Simulation summary

AlNpF6 (No. 225); r2SCAN; formation energy relative to the convex hull 113 meV per atom; atomization energy per atom 5.58 eV per atom; theoretical density 4.48 g/cm³
Cr3B7O13F (No. 219); r2SCAN+U; formation energy relative to the convex hull 7 meV per atom; theoretical density 3.46 g/cm³
MnFe2Ti3(PO4)6 (No. 1); r2SCAN+U; formation energy relative to the convex hull 26 meV per atom; theoretical density 3.30 g/cm³
Pb2MgBr6 (No. 12); r2SCAN+rVV10; formation energy relative to the convex hull 27 meV per atom; atomization energy per atom 3.13 eV per atom; theoretical density 5.70 g/cm³; E_form (SOC) -1.183 eV per atom